Crystal & Symmetry & Method & Remark & Result \\
\hline
Ca1 O12 Sn4 Sr3 & Pm, #6 & DFT-r2SCAN & signs depend on the cell's orientation & piezoelectric matrix element d$_{11}$ (strain-charge form) -0.9 pC/N; piezoelectric matrix element d$_{12}$ (strain-charge form) 1.0 pC/N; piezoelectric matrix element d$_{13}$ (strain-charge form) -0.1 pC/N; piezoelectric matrix element d$_{15}$ (strain-charge form) -1.1 pC/N; piezoelectric matrix element d$_{24}$ (strain-charge form) -1.5 pC/N; piezoelectric matrix element d$_{26}$ (strain-charge form) -1.3 pC/N \\
MgGaAlTe3Se & P1 & r²SCAN+rVV10 and r²SCAN & signs depend on the cell's orientation & piezoelectric matrix element d$_{31}$ (strain-charge form) -0.8 pC/N; piezoelectric matrix element d$_{32}$ (strain-charge form) 0.9 pC/N; piezoelectric matrix element d$_{33}$ (strain-charge form) 0.0 pC/N; piezoelectric matrix element d$_{34}$ (strain-charge form) -1.1 pC/N; piezoelectric matrix element d$_{35}$ (strain-charge form) -0.8 pC/N; piezoelectric matrix element d$_{36}$ (strain-charge form) 5.9 pC/N \\
P2 S6 V1 & P1, #1 & r²SCAN+rVV10 and HSE06 & signs depend on the cell's orientation & piezoelectric matrix element d$_{11}$ (strain-charge form) -0.1 pC/N; piezoelectric matrix element d$_{12}$ (strain-charge form) -0.5 pC/N; piezoelectric matrix element d$_{13}$ (strain-charge form) -1.8 pC/N; piezoelectric matrix element d$_{14}$ (strain-charge form) 0.2 pC/N; piezoelectric matrix element d$_{15}$ (strain-charge form) 9.1 pC/N; piezoelectric matrix element d$_{16}$ (strain-charge form) -8.3 pC/N \\
Mg1 P2 & Pna2$_{1}$, #33 & DFT-r2SCAN & signs depend on the cell's orientation & piezoelectric matrix element d$_{15}$ (strain-charge form) -4.2 pC/N; piezoelectric matrix element d$_{24}$ (strain-charge form) 2.4 pC/N; piezoelectric matrix element d$_{31}$ (strain-charge form) -1.6 pC/N; piezoelectric matrix element d$_{32}$ (strain-charge form) 1.0 pC/N; piezoelectric matrix element d$_{33}$ (strain-charge form) -0.2 pC/N \\